DFT results

We ran DFT (r2SCAN) on La3CoAlS7 in P63 (remark: without LO-TO splitting) and found that its maximum zone-center phonon frequency (no LO-TO splitting) is 477 cm-1.
We ran DFT (r2SCAN) on Fe3Ta2S8 in Pbam, no. 55 and found that its Drude plasma frequency is 1.27 eV, its Fermi velocity v_F (rms) is 2.93 ×10⁵ m/s, its ρ_0λ product is 94.4 ×10⁻¹⁶ Ω m², its lowest plasma frequency ω_p is 0.30 eV, its plasma frequency along the direction where it is highest is 2.15 eV and its ρλ product along the best axis is 34.4 ×10⁻¹⁶ Ω m².
We ran DFT (r2SCAN) on MgSi in P-1, no. 2 and found that its bare intraband plasma frequency ħω_p is 3.62 eV, its minimum unscreened plasma energy over polarizations is 2.76 eV, its lowest plasmon frequency is 14.97 eV, its absorptance averaged over the solar spectrum in the opaque limit is 47 %, its T_lum (film thickness 10 nm) is 17 % and its width of the energy range where the principal components of Re ε differ in sign is 0.00 eV.
When positive charge carriers (holes) in Sb2TeSe2 in R-3m, no. 166 is calculated with r2SCAN with spin–orbit coupling (remark: The undoped crystal's own electrons and holes change the coefficient by 10 μV/K or more up to 10¹⁹ per cm³ at 600 K and up to 10²⁰ at 900 K, and the second set's often at heavier doping and lower temperature too. Those values, of which some even have their sign reversed, hang on the gap, and on giving electrons and holes the same relaxation time. r2SCAN usually makes a gap too narrow. HSE06 gives these bands a gap of 0.50 eV), the Seebeck coefficient (1e+20 cm⁻³ doping, 900 K) is 287 uV/K and the Seebeck coefficient (1e+21 cm⁻³ doping, 900 K) is 123 uV/K.